First-principles data

| Compound | Symmetry | Case | Theory | Result | lab value |
|---|---|---|---|---|---|
| ScWN₃ | Pnma | - | r2SCAN meta-GGA | density 8.28 g/cm³; cohesive energy 6.35 eV/atom | - |
| Hf2Al4C5 | R-3m | - | r2SCAN meta-GGA | volume 11.8 Å³ per atom | - |
| Ba₂ZrSnO₆ | P4/mmm | - | r2SCAN meta-GGA | volume 14.5 Å³ per atom | - |
| Al2BAs3 | I-4m2 | -0.5% biaxial strain in the (110) plane | PET-MAD-S 1.6 (machine-learned potential) | energy relative to the unstrained cell 0.551 meV/atom; mean in-plane stress, positive in tension -0.821 GPa | - |
| zinc-blende GaP | F-43m | +1.6% biaxial strain in the (001) plane | HSE06@PBE | calculated smallest direct gap 2.519 eV | unstrained GaP (F-43m): smallest direct gap 2.78 eV (298 K, at zone centre) |
| beta-BaCu₂S₂ | - | - | PET-OMat-S (machine-learned potential) | formation energy -0.93 eV per atom | - |
| CoNiGeSi | P2₁ | +3% uniaxial strain along [010] | DFT (PBEsol) | longest distance from Ge to its first shell of neighbours 2.843 Å; mean transverse strain -0.979 % | - |
| KLiS | P4/nmm | - | r2SCAN+rVV10 | volume 21.1 Å³ per atom | - |